Hf2Ni (C2/m) was studied in r2SCAN, where its convex hull distance ΔE_hull equals 28 meV per atom, its crystal binding energy relative to isolated atoms equals 6.10 eV per atom, its Fermi-level density of states equals 0.86 per eV per atom, its bare electronic specific heat coefficient γ equals 6.09 mJ/(mol K²), its ρ_calc equals 12.68 g/cc and its formation energy per atom including spin-orbit coupling equals -0.311 eV per atom.
NiRhIr (Imm2) was studied in r2SCAN, where its convex hull distance ΔE_hull equals 36 meV per atom, its crystal binding energy relative to isolated atoms equals 5.72 eV per atom, its Fermi-level density of states equals 1.27 per eV per atom, its bare electronic specific heat coefficient γ equals 8.97 mJ/(mol K²), its ρ_calc equals 15.22 g/cc and its formation energy per atom including spin-orbit coupling equals 0.002 eV per atom.
ScRhAu2 (P4/mmm) was studied in r2SCAN, where its convex hull distance ΔE_hull equals 0.0 meV per atom, its crystal binding energy relative to isolated atoms equals 4.80 eV per atom, its Fermi-level density of states equals 0.18 per eV per atom, its bare electronic specific heat coefficient γ equals 1.64 mJ/(mol K²), its ρ_calc equals 13.59 g/cc and its formation energy per atom including spin-orbit coupling equals -0.750 eV per atom.
CH4S (C2/c) was studied in r2SCAN+rVV10, where its convex hull distance ΔE_hull equals 71 meV per atom, its crystal binding energy relative to isolated atoms equals 3.50 eV per atom, its Fermi-level density of states equals 0.07 per eV per atom, its bare electronic specific heat coefficient γ equals 1.02 mJ/(mol K²) and its ρ_calc equals 1.21 g/cc.
Ag2SbSe2S (Cmc21) was studied in r2SCAN+rVV10, where its convex hull distance ΔE_hull equals 101 meV per atom, its crystal binding energy relative to isolated atoms equals 3.03 eV per atom, its Fermi-level density of states equals 0.77 per eV per atom, its bare electronic specific heat coefficient γ equals 10.92 mJ/(mol K²), its ρ_calc equals 5.95 g/cc and its formation energy per atom including spin-orbit coupling equals -0.095 eV per atom.
Within r2SCAN, Zr3Rh (I-42m) is found to have a convex hull distance ΔE_hull of 1 meV per atom, a crystal binding energy relative to isolated atoms of 6.07 eV per atom, a Fermi-level density of states of 1.13 per eV per atom, a bare electronic specific heat coefficient γ of 10.68 mJ/(mol K²) and a ρ_calc of 7.57 g/cc. Experiment gives Zr3Rh (amorphous) a density of 7.53 g/cm³ (melt-spun metallic glass, nominal composition). Experiment gives Zr3Rh (amorphous) a Sommerfeld coefficient of 6.5 ×10⁻⁴ k_B/K per atom (specific heat).
Within r2SCAN, HfFeNi4 (F-43m) is found to have a convex hull distance ΔE_hull of 86 meV per atom, a crystal binding energy relative to isolated atoms of 5.22 eV per atom, a Fermi-level density of states of 0.42 per eV per atom, a bare electronic specific heat coefficient γ of 5.94 mJ/(mol K²), a ρ_calc of 10.48 g/cc and a formation energy per atom including spin-orbit coupling of -0.284 eV per atom.
Within r2SCAN, Ta4C2SbP (P-6m2) is found to have a convex hull distance ΔE_hull of 105 meV per atom, a crystal binding energy relative to isolated atoms of 7.22 eV per atom, a Fermi-level density of states of 0.42 per eV per atom, a bare electronic specific heat coefficient γ of 7.84 mJ/(mol K²), a ρ_calc of 12.81 g/cc and a formation energy per atom including spin-orbit coupling of -0.592 eV per atom.